Calculations on ordered RbI$_{0.75}$Cl$_{0.25}$ (No. 65) with r2SCAN+rVV10 shifted to the HSE06 gap yield a refractive index at long wavelengths of 1.67, an electronic permittivity of 2.78, a refractive index at 589 nm of 1.70, a birefringence at long wavelengths of 0.003, a birefringence at 589 nm of 0.004 and a Abbe number of 30.
Calculations on Cr$_{3}$Nb$_{3}$N (No. 227) with DFT (r2SCAN) yield a field gradient Vzz (Nb) of 3.10 ×10²¹ V/m², a field gradient's asymmetry (Nb) of 0.83, a quadrupole coupling size (Nb) of 24.0 MHz, a highest NQR line (Nb) of 3.77 MHz, a field gradient Vzz (N) of -0.29 ×10²¹ V/m² and a field gradient's asymmetry (N) of 0.00.
Calculations on Co$_{3}$Cs$_{2}$S$_{4}$ (No. 194) with DFT (r2SCAN) yield an energy above hull of 26 meV/atom, a cohesive energy of 3.87 eV/atom and a density of 4.25 g/cm³.
With DFT (r2SCAN), we obtain for Rb$_{2}$SnI$_{6}$O$_{18}$ (No. 148) an energy above hull of 0.0 meV/atom, a cohesive energy of 3.09 eV/atom, a density of 5.02 g/cm³ and a formation energy with spin-orbit coupling of -0.722 eV/atom.
Calculations on IrKF$_{6}$ (No. 148) with DFT (r2SCAN) yield a gap slope with pressure of -12.6 meV/GPa, a calculated gap slope with log volume of 0.25 eV, a calculated least direct gap slope with log volume of 0.23 eV, a log moment slope with log volume of 0.03 and a hydrostatic bulk modulus of 20.0 GPa.
Calculations on an amorphous solid of 48.0% SiO2, 52.0% PbO by moles with r2SCAN+rVV10 (remark: a learned potential made the glass) yield a harmonic heat capacity (500 K) of 0.365 J/(g K) and a harmonic heat capacity (600 K) of 0.381 J/(g K).
Calculations on AlGa$_{5}$N$_{2}$Sb$_{4}$ (No. 156) with PET-OMAD-S (machine-learned potential) yield a lowest optical phonon at the zone centre (negative if imaginary) of 21.03 cm⁻¹.
With r2SCAN+rVV10, we obtain for MoV$_{2}$Se$_{4}$S$_{2}$ (No. 156) a field gradient Vzz (Mo) of -8.64 ×10²¹ V/m², a field gradient's asymmetry (Mo) of 0.00, a quadrupole coupling size (Mo) of 4.60 MHz and a highest NQR line (Mo) of 1.38 MHz.
With DFT (r2SCAN), we obtain for Y2Ni3CuAl4 (P-4m2) an electrons per atom (filled shells, Y 4d) of 2.1, a band centre from the Fermi level (filled shells, Y 4d) of -2.31 eV, an electrons per atom (filled shells, Ni 3d) of 8.9, a band centre from the Fermi level (filled shells, Ni 3d) of -1.94 eV, an electrons per atom (filled shells, Cu 3d) of 9.7 and a band centre from the Fermi level (filled shells, Cu 3d) of -3.67 eV.
Calculations on BiLaSe$_{3}$ (No. 11) (at 600 kelvin) with r2SCAN+rVV10 yield a frequency below which heat is carried (50%) of 31 cm-1 and a frequency below which heat is carried (90%) of 115 cm-1.
With PBEsol+SOC, we obtain for Mo$_{2}$VCsO$_{8}$(10-10) (No. 164) (4.9 Å thin film) a magnetic moment of 0.17 μB/atom.
With SCAN, we obtain for Au$_{3}$N (No. 221) (remark: doubtful: it includes the strain energy of another functional's geometry) a formation energy of 0.89 eV/atom.
Calculations on ZnBaS$_{2}$ (No. 62) (at 300 kelvin) with r2SCAN+rVV10 yield a frequency below which heat is carried in 100 nm grains (50%) of 73 cm-1 and a frequency below which heat is carried in 100 nm grains (90%) of 203 cm-1.
With DFT-PBEsol, we obtain for TiPbSc$_{2}$O$_{6}$ (No. 146) a static dielectric constant of 31.2.
Calculations on ordered Sr$_{0.5}$Ca$_{0.5}$Ga$_{2}$ (No. 71) with DFT (r2SCAN) yield a states at the Fermi level per eV per atom of its element (Sr 4d) of 0.40, a states at the Fermi level per eV per atom of its element (Ca 3d) of 0.35, a states at the Fermi level per eV per atom of its element (Ga 4s) of 0.006 and a states at the Fermi level per eV per atom of its element (Ga 4p) of 0.38.
Calculations on PdAg$_{5}$F$_{8}$ (No. 82) with DFT (r2SCAN) yield a Curie temperature of 22 K, a mean field temperature of 28 K, a Curie Weiss temperature of 28 K, a magnon bandwidth of 22 meV, a spin wave stiffness of 83 meV Å² and an exchange stiffness of 0.18 pJ/m.
Calculations on AgLaCa$_{2}$F$_{8}$(112) (No. 139) with DFT (r2SCAN) yield a surface ionization energy of 6.12 eV.
Calculations on ZnTlCsI$_{4}$ (No. 11) with r2SCAN+rVV10 yield a band centre from the valence band top (filled shells, Zn 3d) of -6.10 eV, an electrons per atom (filled shells, I 5p) of 5.5 and a band centre from the valence band top (filled shells, I 5p) of -1.25 eV.
Calculations on WCr4 (I4/m) with DFT (r2SCAN) yield a shear modulus of 122 GPa, a Young's modulus of 285 GPa, a Poisson ratio of 0.16, a density of 9.75 g/cm³, a hydrostatic bulk modulus of 141 GPa and a universal anisotropy index of 0.23.
With DFT (r2SCAN), we obtain for Ba2Ag2NiO2Se2 (I4/mmm) a volume of 19.8 Å³/atom.
With MVS, we obtain for TiPbF$_{6}$ (No. 225) a hole mass (harmonic mean over directions) of 0.724 m_e.
Calculations on VO$_{2}$F (No. 9) with hybrid DFT (HSE06) yield a calculated least direct gap of 2.94 eV.
With r2SCAN+rVV10, we obtain for POCl$_{3}$ (No. 62) a field gradient Vzz (P) of -6.61 ×10²¹ V/m², a field gradient's asymmetry (P) of 0.01, a field gradient Vzz (O) of 7.50 ×10²¹ V/m², a field gradient's asymmetry (O) of 0.03, a quadrupole coupling size (O) of 4.64 MHz and a highest NQR line (O) of 1.39 MHz.
Calculations on Ge2S3Se (Pm) with PET-MAD-S 1.6 (machine-learned potential) (remark: doubtful: it includes the strain energy of another functional's geometry) yield a formation energy of -0.25 eV/atom.
With DFT (r2SCAN), we obtain for the (001) surface of RbIn3S5 (P2/m) a surface energy of 0.31 J/m2.
With DFT-PBEsol, we obtain for AgRhP$_{2}$O$_{8}$ (No. 12) (remark: doubtful) a volume of 12.0 Å³/atom.
Calculations on Ga$_{3}$Co$_{4}$Fe (No. 166) with DFT (r2SCAN) yield a magnetic moment of 0.00 μB/atom.
With DFT (r2SCAN), we obtain for InNaP$_{2}$O$_{7}$ (No. 14) an electron effective mass of 0.50 m_e.
With r2SCAN+rVV10, we obtain for Ba$_{3}$B$_{2}$S$_{6}$ (No. 15) (at 600 kelvin) a median free path (heat carriers) of 13 nm, a median speed (heat carriers) of 2.1 km/s and a median lifetime (heat carriers) of 5.4 ps.
Calculations on PdCs$_{2}$Br$_{2}$F$_{4}$ (No. 139) with r2SCAN+rVV10 yield an electron mass (in the ab plane) of 3.7 m_e and an electron mass (along c) of 0.091 m_e.
Calculations on Zn$_{6}$Hf$_{5}$Sc (No. 71) with DFT (r2SCAN) yield a bulk modulus of 117 GPa.
Calculations on AuLaO$_{3}$ (No. 40) with hybrid DFT (HSE06) yield a calculated smallest direct gap of 3.567 eV.